First-principles data

formula & symmetry & method & bulk modulus in HSE06 [GPa] & shear modulus in HSE06 [GPa] & Young's modulus in HSE06 [GPa] \\
\hline
TlAgSe & Pnma & HSE06 & 39 & 13 & 34 \\